Computed values

Q: What does r2SCAN give for ordered In0.5Ga2.5Sn2 [P4/mmm]?
A: The ħω_p is 10.03 eV, the rms electron group velocity at EF is 14.0 ×10⁵ m/s, the ρ0 × λ is 7.17 ×10⁻¹⁶ Ω m², the ħω_p,min is 9.90 eV, the maximum Drude plasma frequency is 10.10 eV and the ρ × λ (best axis) is 7.00 ×10⁻¹⁶ Ω m².